Cs3NdPm2S6 (C2/m) / r2SCAN+rVV10 / E(VB) − E(VB−1) 0.00 eV
PbTa4O11 (R32) / r2SCAN meta-GGA / E(VB) − E(VB−1) 0.00 eV
KNaSrBr4 (Imma) / r2SCAN+rVV10 / E(VB) − E(VB−1) 0.05 eV
YAgSnSe3 (Cmcm) / r2SCAN meta-GGA / E(VB) − E(VB−1) 0.00 eV
CaLaAuTe3 (Cmcm) / r2SCAN+rVV10 / E(VB) − E(VB−1) 0.00 eV
C10H10Br2Cu2N2 (P-1) / r2SCAN+rVV10 / E(VB) − E(VB−1) 0.05 eV
Li2CuN (Pnma) / r2SCAN meta-GGA / E(VB) − E(VB−1) 0.00 eV
C12H20BPSi (P2_1) / r2SCAN+rVV10 / E(VB) − E(VB−1) 0.05 eV
AlPSe3 (C2/m) / r2SCAN+rVV10 / E(VB) − E(VB−1) 0.10 eV
Ga2Te3 (I41md) / r2SCAN+rVV10 / E(VB) − E(VB−1) 0.00 eV
NaAc4AuO8 (Cmmm) / r2SCAN meta-GGA / E(VB) − E(VB−1) 0.04 eV
C2H12N6O6S2Zn (Fdd2) / r2SCAN+rVV10 / E(VB) − E(VB−1) 0.00 eV